Compound	Symmetry	System	Theory	Remark	Result
rhombohedral TlBiS2(01-12) grown on hexagonal MoSe2(0001)	-	-	r2SCAN+rVV10	-	ideal work of separation 0.234 J m⁻²; minimum distance across the interface d_min 3.28 Å; interface dipole Δ -0.0152 eV
tetragonal PbCuSF	P4/nmm	-	r2SCAN shifted to the HSE06 gap	-	static refractive index n(0) 2.79; clamped-ion dielectric permittivity ε(∞) 7.76; index of refraction at 589 nm 3.20; long-wavelength birefringence 0.296; Δn at 589 nm 0.583; E_onset (direct absorption, α = 1/μm) 2.30 eV
DyTiO3Cl	C2/m	-	r2SCAN shifted to the HSE06 gap	4f levels left out	E_onset (direct absorption, α = 1/μm) 4.95 eV; computed absorption onset energy minus bandgap 0.03 eV; E_onset (direct absorption, α = 10/μm) 5.39 eV; 589 nm absorption coefficient due to k-conserving transitions 0.00 per μm; limiting efficiency of a 0.5-micrometre-thick solar cell based on the direct absorption spectrum 0.0 %
triclinic ordered AgTe0.5Se0.5	P1	-	r2SCAN+rVV10	-	ωp 2.01 eV; r.m.s. Fermi speed 2.81 ×10⁵ m/s; ρ0λ product 36.0 ×10⁻¹⁶ Ω m²; minimum plasma frequency 1.63 eV; maximum plasma frequency 2.51 eV; ρλ along the most favorable axis 25.3 ×10⁻¹⁶ Ω m²
monoclinic monocalcium aluminate (CaAl2O4)	P2_1/m	bromine dopant on an oxygen site (site 3 of 4), 1 in 16	GGA-PBEsol	-	substitution energy 7.27 eV
In3Se2S2	R-3m	-	r2SCAN+rVV10	-	area-weighted mean surface energy from the Wulff construction 0.26 J m⁻²; proportion of the equilibrium particle surface occupied by the dominant facet type 56 %; flatness of the equilibrium crystal habit 2.58; elongation of the crystal's equilibrium form 1; particle sphericity from the Wulff construction 0.76; ΔEf (5 nm particle) -0.612 eV per atom
triclinic ordered CuIn0.5Al0.5SeS	P1	-	GW (G0W0@r2SCAN)	-	Z(VBM) 0.71; renormalisation factor Z at the conduction-band minimum 0.79
trigonal Bi2Ge2Se5	P-3m1	CB electrons	r2SCAN + spin-orbit coupling	The undoped crystal's own electrons and holes change the coefficient by 10 μV/K or more up to 10¹⁹ per cm³ at 600 K and up to 10²⁰ at 900 K, and the second set's often at heavier doping and lower temperature too. Those values, of which some even have their sign reversed, hang on the gap, and on giving electrons and holes the same relaxation time. r2SCAN usually makes a gap too narrow. HSE06 gives these bands a gap of 0.39 eV	S (900 K, doping 1e+18 cm⁻³) 66 μV K⁻¹; S (900 K, doping 1e+20 cm⁻³) -162 μV K⁻¹; S (900 K, doping 1e+21 cm⁻³) -101 μV K⁻¹